DFT results

Compound  Symmetry  Theory  Result
trigonal Mg1 P2 Zn2  P$\bar{3}$m1  r²SCAN+rVV10  volume of the conventional unit cell (Z = 1) 85.50 Å³
tetragonal Fe5 V2  I4/mmm  MACE-MPA-0 (machine-learned potential)  volume of the conventional unit cell (14 atoms) 169.4 Å³
orthorhombic B2 Mo1 W1  Amm2  r²SCAN  volume of the conventional unit cell 82.56 Å³; number of formula units Z 2
YAlS3  R-3c  SevenNet-l3i5 (machine-learned potential)  volume of the conventional unit cell (hexagonal axes) 593.9 Å³; number of formula units Z 6; volume per atom 19.80 Å³
orthorhombic Ge1 O4 Ti1  Cmmm  rigid-ion Morse (force field)  volume of the conventional unit cell 119.1 Å³; number of atoms in the cell 12
trigonal Ca2 Cd1 Te3  P$\bar{3}$m1  LDA  volume of the conventional unit cell 172.6 Å³; number of atoms in the cell 6
trigonal As5 Ga4 In4 P3  P3m1  MACE-MPA-0 (machine-learned potential)  volume of the conventional unit cell 410.8 Å³; number of formula units Z 1
WAu4  R-3m  optB88-vdW  volume of the conventional unit cell (hexagonal axes) 266.1 Å³; number of atoms in the cell 15; volume per atom 17.74 Å³
Ag2Ni2SbO6  C2/m  r²SCAN+U  volume of the conventional unit cell (Z = 2) 294.6 Å³
monoclinic Pd3 Pt1 Si8  C2/m  HSE06  volume of the conventional unit cell 376.1 Å³; number of formula units Z 2; volume per atom 15.67 Å³
rhombohedral Ba1 Ca1 Ga1 Ir1  R3m  r²SCAN  volume of the conventional unit cell (hexagonal axes, 12 atoms) 393.0 Å³
monoclinic Ag3 Ba1 Ca2 O6  C2/m  MACE-MPA-0 (machine-learned potential)  volume of the conventional unit cell 365.2 Å³; number of atoms in the cell 24; volume per atom 15.22 Å³
Fe3Al  Fm-3m  PBE  volume of the conventional unit cell (16 atoms) 190.7 Å³
trigonal C4 Pt1 Si4 Sn1  P3m1  HSE12s+SOC  volume of the conventional unit cell (10 atoms) 125.3 Å³
tetragonal Be1 Os3 Ti4  P4/mmm  r²SCAN  volume of the conventional unit cell (Z = 1) 113.3 Å³
WNbC2  R-3m  PET-OMat-S (machine-learned potential)  volume of the conventional unit cell (hexagonal axes, Z = 3) 131.4 Å³